AlBaGe (space group P6₃/mmc) was studied in DFT (r2SCAN) (remark: metallic, and in good metals electrons carry most of the heat), where its bulk over shear modulus equals 1.27, its longitudinal sound speed equals 4.63 km/s, its transverse sound speed equals 2.87 km/s, its mean sound speed equals 3.16 km/s, its Debye temperature equals 308 K and its minimum lattice thermal conductivity equals 0.62 W/(m K).

Within r2SCAN+rVV10, SnCaBaSb₂ (space group Cmc2₁) is found to have a field gradient Vzz (Ba) of 3.30 ×10²¹ V/m², a field gradient's asymmetry (Ba) of 0.56, a quadrupole coupling size (Ba) of 18.8 MHz, a highest NQR line (Ba) of 9.89 MHz, a field gradient Vzz (Ca) of -1.47 ×10²¹ V/m² and a field gradient's asymmetry (Ca) of 0.65.